Ta3Cr5 in P4/mmm by mBEEF → unit cell volume 107.4 Å³, number of atoms in the cell 8
cubic silver (Ag) in Fm-3m, No. 225 by SCC-DFTB (tight binding) → unit cell volume 77.06 Å³, number of atoms in the cell 4
La3FeWO9 in P63 by PBE+U → unit cell volume 425.6 Å³, number of atoms in the cell 28
CdHgSeTe in Pmm2 by Stillinger-Weber (force field) → unit cell volume 123.1 Å³, number of formula units Z 1, volume per atom 30.78 Å³
hexagonal Ti2MoC2 in P-6m2, No. 187 by PET-OMAD-S (machine-learned potential) → unit cell volume (Z = 2) 118.5 Å³
cubic Ta3NbC4 in Pm-3m, No. 221 by PBE → unit cell volume (8 atoms) 89.88 Å³
cubic NbRhSi in F-43m, No. 216 by PBEsol → unit cell volume 199.6 Å³, number of atoms in the cell 12
fluorite-type PtGa2 in Fm-3m, No. 225 by r²SCAN → unit cell volume 209.2 Å³, number of formula units Z 4, volume per atom 17.43 Å³